r²SCAN run on tetragonal B2FeIr5Sc2 [P4/mbm, no. 127] finished: saturation magnetic polarisation J_s = 0.40 T, spin polarisation at the Fermi level = 29 %
r²SCAN run on tetragonal F6LiMgZn [P42nm, no. 102] finished: saturation magnetic polarisation J_s = 0.12 T, spin polarisation at the Fermi level = -100 %
r2SCAN+U run on monoclinic Li4MnO6Pt [C2, no. 5] finished: saturation magnetic polarisation J_s = 0.33 T
r2SCAN+U run on triclinic Cr3MnO24P6 [P1, no. 1] finished: saturation magnetic polarisation J_s = 0.20 T
r2SCAN+U run on Ag2CrF6 [P42/mnm] finished: saturation magnetic polarisation J_s = 0.18 T, spin polarisation at the Fermi level = 100 %
r²SCAN run on tetragonal HfSnY [P4/nmm, no. 129] finished: saturation magnetic polarisation J_s = 0.011 T, spin polarisation at the Fermi level = -14 %
r2SCAN+U+rVV10 run on trigonal BaCl6CrRb [P-31c, no. 163] finished: saturation magnetic polarisation J_s = 0.13 T
r2SCAN+rVV10 run on La8As3P4 [C2/m] finished: saturation magnetic polarisation J_s = 0.034 T
r2SCAN+rVV10 run on hexagonal Te12Th7 [P-6, no. 174] finished: saturation magnetic polarisation J_s = 0.003 T, spin polarisation at the Fermi level = 18 %
r²SCAN run on monoclinic Li2MnSe4U [P2/m, no. 10] finished: saturation magnetic polarisation J_s = 0.46 T
r²SCAN run on Ba4Ir [I41/amd] finished: saturation magnetic polarisation J_s = 0.014 T, spin polarisation at the Fermi level = -6 %
r²SCAN run on rhombohedral AsO3Pu3 [R-3, no. 148] finished: saturation magnetic polarisation J_s = 1.26 T, spin polarisation at the Fermi level = 100 %
r²SCAN run on cubic CuFe4Mo [F-43m, no. 216] finished: saturation magnetic polarisation J_s = 1.14 T, spin polarisation at the Fermi level = 47 %
r²SCAN run on TlCeP2S6 [P21/c] finished: saturation magnetic polarisation J_s = 0.047 T
r²SCAN run on La3NiSi3 [Imm2] finished: saturation magnetic polarisation J_s = 0.041 T, spin polarisation at the Fermi level = 21 %
r2SCAN+U run on monoclinic Cs2Mn(SO4)2·6H2O [P21/c, no. 14] finished: saturation magnetic polarisation J_s = 0.16 T
r²SCAN run on cubic Fe3Pt [Pm-3n, no. 223] finished: saturation magnetic polarisation J_s = 2.06 T, spin polarisation at the Fermi level = -50 % [measured: Fe3Pt (Cu3Au (L1_2) type, ordered, Pm-3m): saturation moment per atom 2.2 μB (extrapolated to 0 K, magnetization)]
r²SCAN run on orthorhombic AlEuH5 [P212121, no. 19] finished: saturation magnetic polarisation J_s = 1.17 T
r2SCAN+rVV10 run on monoclinic C12H10Br2FeN2O6 [P21/c, no. 14] finished: saturation magnetic polarisation J_s = 0.13 T
r2SCAN+rVV10 run on tetragonal Cl4Cs2Eu [I4/mmm, no. 139] finished: saturation magnetic polarisation J_s = 0.31 T
r2SCAN+rVV10 run on orthorhombic As2BaEuMg [Cmc21, no. 36] finished: saturation magnetic polarisation J_s = 0.56 T, spin polarisation at the Fermi level = 88 %
r2SCAN+rVV10 run on rhombohedral Pu3Rb3Se8Sn [R-3m, no. 166] finished: saturation magnetic polarisation J_s = 0.35 T, spin polarisation at the Fermi level = 84 %
r²SCAN run on Sc6CoIr5 [Cmmm] finished: saturation magnetic polarisation J_s = 0.025 T, spin polarisation at the Fermi level = 34 %
r²SCAN run on Ag3F4 [P63/m] finished: saturation magnetic polarisation J_s = 0.11 T, spin polarisation at the Fermi level = -97 %
r2SCAN+U run on cubic Cu3LaO12Ti4 [Im-3, no. 204] finished: saturation magnetic polarisation J_s = 0.11 T, spin polarisation at the Fermi level = -100 %
r2SCAN+U+rVV10 run on monoclinic Cl6MnRbTi [C2/c, no. 15] finished: saturation magnetic polarisation J_s = 0.27 T
r²SCAN run on Fe3PtN [Pm-3m] finished: saturation magnetic polarisation J_s = 1.79 T, spin polarisation at the Fermi level = -71 % [measured: saturation moment per atom 1.58 μB (fcc)]
r2SCAN+rVV10 run on orthorhombic LaMnSb3 [Pbcm, no. 57] finished: saturation magnetic polarisation J_s = 0.29 T, spin polarisation at the Fermi level = 8 %
r2SCAN+rVV10 run on rhombohedral BiMn4Se8 [R-3m, no. 166] finished: saturation magnetic polarisation J_s = 0.56 T, spin polarisation at the Fermi level = 100 %
r²SCAN run on EuHCl [P4/nmm] finished: saturation magnetic polarisation J_s = 1.46 T
r²SCAN run on MnPt5 [Cmmm] finished: saturation magnetic polarisation J_s = 0.67 T, spin polarisation at the Fermi level = 23 %
r²SCAN run on tetragonal In4La15Sn [P4/mmm, no. 123] finished: saturation magnetic polarisation J_s = 0.022 T, spin polarisation at the Fermi level = -1 %